compound & space group & method & remark & result \\
\hline
KTa3O8 & Pmmn & SevenNet-l3i5 (machine-learned potential) & - & cell volume 386.4 Å³; number of formula units Z 2 \\
CsBaF3 & Cmcm & r2SCAN meta-GGA & - & volume of the conventional unit cell 483.6 Å³; number of formula units Z 4 \\
TaBeB & Pmmm & r2SCAN meta-GGA & - & volume of the conventional unit cell (6 atoms) 59.40 Å³ \\
CaAl4O7 & C2/c & MS2 & - & cell volume V 595.7 Å³; number of formula units Z 4 \\
Li8HfO6 & R-3 & DFT (PBEsol) & - & cell volume (hexagonal axes, Z = 3) 393.9 Å³; volume per atom 8.753 Å³ \\
Na2ScCoO4 & P2/m & MACE-MPA-0 (machine-learned potential) & - & conventional cell volume 89.62 Å³; number of atoms in the cell 8; volume per atom 11.20 Å³ \\
Gd5Pt2In4 & Pbam & r2SCAN meta-GGA & - & volume of the unit cell 547.1 Å³; number of formula units Z 2 \\
Ni2SiO4 & Fd-3m & HSE06+D3 & D3 may have made this false & unit cell volume (Z = 8) 513.5 Å³; volume per atom 9.170 Å³ \\
Cs6AgAuO2 & P-6m2 & DFT (PBEsol) & - & unit cell volume 370.1 Å³; number of formula units Z 1; volume per atom 37.01 Å³ \\
wurtzite GaAs & P63mc & DFT-LDA & - & unit cell volume (Z = 2) 89.48 Å³ \\
ordered Mg0.5Cd0.5Se0.25Te0.75 & Pm & HSE06 hybrid DFT & - & cell volume 261.3 Å³; number of atoms in the cell 8; volume per atom 32.66 Å³ \\
HfCu4Si2 & P42/mnm & r2SCAN meta-GGA & - & cell volume 185.6 Å³; number of atoms in the cell 14 \\
Cs2Ba3(P2O7)2 & P212121 & r2SCAN0 & - & unit cell volume (92 atoms) 1616 Å³ \\
SrZnAsF & P4/nmm & r2SCAN meta-GGA & - & cell volume 153.2 Å³; number of formula units Z 2 \\
Sc2HfFe5Co & P-3m1 & r2SCAN meta-GGA & - & unit-cell volume (Z = 2) 260.1 Å³ \\
Tc4Os3Al & P-6m2 & r2SCAN meta-GGA & - & cell volume V (Z = 1) 112.8 Å³ \\
hcp Pd & P63/mmc & DFT (PBEsol) & - & cell volume V 29.20 Å³; number of atoms in the cell 2 \\
KLiSeF6 & P312 & r2SCAN meta-GGA & - & unit-cell volume 138.4 Å³; number of atoms in the cell 9; volume per atom 15.38 Å³ \\
B3N2As & Fmm2 & rev-vdW-DF2 & - & unit-cell volume 284.8 Å³; number of formula units Z 4 \\
Se2I & C2/m & HSE06+D3(BJ) & - & volume of the conventional unit cell 350.6 Å³; number of formula units Z 4; volume per atom 29.21 Å³ \\
Sr7Mn2O11 & I4/mmm & r2SCAN+U & - & unit cell volume 570.0 Å³; number of atoms in the cell 40 \\
Zn2(CO3)S & Pccn & r2SCAN+rVV10 & - & cell volume V 390.3 Å³; number of formula units Z 4; volume per atom 13.94 Å³ \\
MgCdZn2O4 & Pm & DFT (PBE) & - & unit cell volume 107.3 Å³; number of formula units Z 1 \\
HfPdZnSi2 & I-4m2 & r2SCAN meta-GGA & - & volume of the unit cell 152.5 Å³; number of formula units Z 2 \\